Simulation summary

DFT (r2SCAN) predicts that TiAuZn (P-6m2, #187) has a volume of 16.1 Å³ per atom.
DFT (r2SCAN) gives Sr3NiNb2O9 (P-3m1) a density of 5.67 g/cm³, an energy above competing phases of -28 meV/atom and a cohesive energy of 6.19 eV/atom.